DFT results

We ran r²SCAN on PdAuSn₄ (P2₁/c, #14) and found that its bare plasma frequency ωpl is 4.67 eV, its root-mean-square Fermi velocity is 7.07 ×10⁵ m/s, its electrical resistivity times electron MFP is 17.3 ×10⁻¹⁶ Ω m², its ħω_p,min is 4.10 eV, its max. plasma freq. is 5.55 eV and its ρλ product along the best axis is 13.9 ×10⁻¹⁶ Ω m².

We ran r²SCAN on Ca₃In₂Sn (Cmmm, #65) and found that its bare plasma frequency ωpl is 4.19 eV, its root-mean-square Fermi velocity is 8.64 ×10⁵ m/s, its electrical resistivity times electron MFP is 25.7 ×10⁻¹⁶ Ω m², its ħω_p,min is 3.01 eV, its max. plasma freq. is 5.61 eV and its ρλ product along the best axis is 15.4 ×10⁻¹⁶ Ω m².